Computed values

orthorhombic HfZr₂N₄ (hafnium zirconium nitride) in Cmcm, conduction-band electrons by HSE06 + spin-orbit coupling → absolute Seebeck coefficient S(T = 900 K) at doping level N = 1e+18 cm⁻³ -264 μV K⁻¹, absolute Seebeck coefficient S(T = 900 K) at doping level N = 1e+19 cm⁻³ -384 μV K⁻¹, absolute Seebeck coefficient S(T = 900 K) at doping level N = 1e+20 cm⁻³ -208 μV K⁻¹, absolute Seebeck coefficient S(T = 900 K) at doping level N = 1e+21 cm⁻³ -64 μV K⁻¹
wurtz-stannite AgCd₂GaSe₄ in Pmn2₁, conduction-band electrons by HSE06 + spin-orbit coupling → absolute Seebeck coefficient S(T = 900 K) at doping level N = 1e+18 cm⁻³ -370 μV K⁻¹, absolute Seebeck coefficient S(T = 900 K) at doping level N = 1e+19 cm⁻³ -186 μV K⁻¹, absolute Seebeck coefficient S(T = 900 K) at doping level N = 1e+20 cm⁻³ -63 μV K⁻¹
cubic YOF in F4̄3m, valence-band holes by HSE06 + spin-orbit coupling → absolute Seebeck coefficient S(T = 900 K) at doping level N = 1e+18 cm⁻³ 990 μV K⁻¹, absolute Seebeck coefficient S(T = 900 K) at doping level N = 1e+19 cm⁻³ 792 μV K⁻¹, absolute Seebeck coefficient S(T = 900 K) at doping level N = 1e+20 cm⁻³ 593 μV K⁻¹, absolute Seebeck coefficient S(T = 900 K) at doping level N = 1e+21 cm⁻³ 395 μV K⁻¹
tetragonal HfCuSiAs in P4/nmm, conduction-band electrons by r2SCAN + spin-orbit coupling (remark: The undoped crystal's own electrons and holes change the coefficient by 10 μV/K or more up to 10²¹ per cm³ at 300 K, up to 10²¹ at 600 K and up to 10²¹ at 900 K, and the second set's often at heavier doping and lower temperature too. Those values hang on the overlap, and on giving electrons and holes the same relaxation time. r2SCAN can close a real gap) → absolute Seebeck coefficient S(T = 900 K) at doping level N = 1e+18 cm⁻³ -18 μV K⁻¹, absolute Seebeck coefficient S(T = 900 K) at doping level N = 1e+19 cm⁻³ -18 μV K⁻¹, absolute Seebeck coefficient S(T = 900 K) at doping level N = 1e+20 cm⁻³ -18 μV K⁻¹, absolute Seebeck coefficient S(T = 900 K) at doping level N = 1e+21 cm⁻³ -14 μV K⁻¹
rhombohedral RbNdTe₂ (rubidium neodymium telluride) in R3̄m, conduction-band electrons by r2SCAN + spin-orbit coupling → absolute Seebeck coefficient S(T = 900 K) at doping level N = 1e+18 cm⁻³ -677 μV K⁻¹, absolute Seebeck coefficient S(T = 900 K) at doping level N = 1e+19 cm⁻³ -481 μV K⁻¹, absolute Seebeck coefficient S(T = 900 K) at doping level N = 1e+20 cm⁻³ -287 μV K⁻¹, absolute Seebeck coefficient S(T = 900 K) at doping level N = 1e+21 cm⁻³ -118 μV K⁻¹
Cd2SnSiP4 in I-4, holes by HSE06 + spin-orbit coupling → absolute Seebeck coefficient S(T = 900 K) at doping level N = 1e+18 cm⁻³ 725 μV K⁻¹, absolute Seebeck coefficient S(T = 900 K) at doping level N = 1e+19 cm⁻³ 527 μV K⁻¹, absolute Seebeck coefficient S(T = 900 K) at doping level N = 1e+20 cm⁻³ 332 μV K⁻¹, absolute Seebeck coefficient S(T = 900 K) at doping level N = 1e+21 cm⁻³ 154 μV K⁻¹
tetragonal ordered Hf₀.₂₅Zr₀.₇₅O₂ in I4̄2m, conduction-band electrons by r2SCAN + spin-orbit coupling → absolute Seebeck coefficient S(T = 900 K) at doping level N = 1e+18 cm⁻³ -698 μV K⁻¹, absolute Seebeck coefficient S(T = 900 K) at doping level N = 1e+19 cm⁻³ -501 μV K⁻¹, absolute Seebeck coefficient S(T = 900 K) at doping level N = 1e+20 cm⁻³ -311 μV K⁻¹, absolute Seebeck coefficient S(T = 900 K) at doping level N = 1e+21 cm⁻³ -170 μV K⁻¹
orthorhombic NH₄BePO₄ in Pna2₁, valence-band holes by r2SCAN + spin-orbit coupling → absolute Seebeck coefficient S(T = 900 K) at doping level N = 1e+18 cm⁻³ 802 μV K⁻¹, absolute Seebeck coefficient S(T = 900 K) at doping level N = 1e+19 cm⁻³ 604 μV K⁻¹, absolute Seebeck coefficient S(T = 900 K) at doping level N = 1e+20 cm⁻³ 405 μV K⁻¹, absolute Seebeck coefficient S(T = 900 K) at doping level N = 1e+21 cm⁻³ 208 μV K⁻¹
rosenhahnite (Ca₃Si₃O₈(OH)₂), conduction-band electrons by HSE06 + spin-orbit coupling → absolute Seebeck coefficient S(T = 900 K) at doping level N = 1e+18 cm⁻³ -541 μV K⁻¹, absolute Seebeck coefficient S(T = 900 K) at doping level N = 1e+19 cm⁻³ -344 μV K⁻¹, absolute Seebeck coefficient S(T = 900 K) at doping level N = 1e+20 cm⁻³ -161 μV K⁻¹
orthorhombic CdC₁₀N₂H₈I₂ in Cmmm, valence-band holes by r2SCAN + spin-orbit coupling → absolute Seebeck coefficient S(T = 900 K) at doping level N = 1e+18 cm⁻³ 670 μV K⁻¹, absolute Seebeck coefficient S(T = 900 K) at doping level N = 1e+19 cm⁻³ 472 μV K⁻¹, absolute Seebeck coefficient S(T = 900 K) at doping level N = 1e+20 cm⁻³ 272 μV K⁻¹, absolute Seebeck coefficient S(T = 900 K) at doping level N = 1e+21 cm⁻³ 60 μV K⁻¹
NaTbSe2 in R-3m, electrons by HSE06 → absolute Seebeck coefficient S(T = 900 K) at doping level N = 1e+18 cm⁻³ -664 μV K⁻¹, absolute Seebeck coefficient S(T = 900 K) at doping level N = 1e+19 cm⁻³ -466 μV K⁻¹, absolute Seebeck coefficient S(T = 900 K) at doping level N = 1e+20 cm⁻³ -272 μV K⁻¹, absolute Seebeck coefficient S(T = 900 K) at doping level N = 1e+21 cm⁻³ -108 μV K⁻¹
Al2Mo3O12 in Pbcn, holes by HSE06 → absolute Seebeck coefficient S(T = 900 K) at doping level N = 1e+18 cm⁻³ 818 μV K⁻¹, absolute Seebeck coefficient S(T = 900 K) at doping level N = 1e+19 cm⁻³ 620 μV K⁻¹, absolute Seebeck coefficient S(T = 900 K) at doping level N = 1e+20 cm⁻³ 422 μV K⁻¹, absolute Seebeck coefficient S(T = 900 K) at doping level N = 1e+21 cm⁻³ 228 μV K⁻¹
monoclinic Ba₆Te₂Se₃S in C2/m, valence-band holes by HSE06 + spin-orbit coupling → absolute Seebeck coefficient S(T = 900 K) at doping level N = 1e+18 cm⁻³ 645 μV K⁻¹, absolute Seebeck coefficient S(T = 900 K) at doping level N = 1e+19 cm⁻³ 448 μV K⁻¹, absolute Seebeck coefficient S(T = 900 K) at doping level N = 1e+20 cm⁻³ 259 μV K⁻¹, absolute Seebeck coefficient S(T = 900 K) at doping level N = 1e+21 cm⁻³ 106 μV K⁻¹
GeP2S6 in R3, holes by HSE06 + spin-orbit coupling → absolute Seebeck coefficient S(T = 900 K) at doping level N = 1e+18 cm⁻³ 823 μV K⁻¹, absolute Seebeck coefficient S(T = 900 K) at doping level N = 1e+19 cm⁻³ 624 μV K⁻¹, absolute Seebeck coefficient S(T = 900 K) at doping level N = 1e+20 cm⁻³ 426 μV K⁻¹, absolute Seebeck coefficient S(T = 900 K) at doping level N = 1e+21 cm⁻³ 226 μV K⁻¹
hexagonal CaAgP (calcium silver phosphide) in P6̄2m, conduction-band electrons by r2SCAN + spin-orbit coupling (remark: The undoped crystal's own electrons and holes change the coefficient by 10 μV/K or more up to 10¹⁸ per cm³ at 300 K, up to 10¹⁹ at 600 K and up to 10¹⁹ at 900 K, and the second set's often at heavier doping and lower temperature too. Those values, of which some even have their sign reversed, hang on the gap, and on giving electrons and holes the same relaxation time. r2SCAN usually makes a gap too narrow. HSE06 gives these bands a gap of 0.18 eV) → absolute Seebeck coefficient S(T = 900 K) at doping level N = 1e+18 cm⁻³ 7 μV K⁻¹, absolute Seebeck coefficient S(T = 900 K) at doping level N = 1e+19 cm⁻³ -45 μV K⁻¹, absolute Seebeck coefficient S(T = 900 K) at doping level N = 1e+20 cm⁻³ -84 μV K⁻¹
cubic Ca₃AsN in Pm3̄m, valence-band holes by r2SCAN + spin-orbit coupling (remark: The undoped crystal's own electrons and holes change the coefficient by 10 μV/K or more up to 10¹⁸ per cm³ at 900 K, and the second set's often at heavier doping and lower temperature too. Those values hang on the gap, and on giving electrons and holes the same relaxation time. r2SCAN usually makes a gap too narrow. HSE06 gives these bands a gap of 1.44 eV) → absolute Seebeck coefficient S(T = 900 K) at doping level N = 1e+18 cm⁻³ 582 μV K⁻¹, absolute Seebeck coefficient S(T = 900 K) at doping level N = 1e+19 cm⁻³ 401 μV K⁻¹, absolute Seebeck coefficient S(T = 900 K) at doping level N = 1e+20 cm⁻³ 219 μV K⁻¹, absolute Seebeck coefficient S(T = 900 K) at doping level N = 1e+21 cm⁻³ 87 μV K⁻¹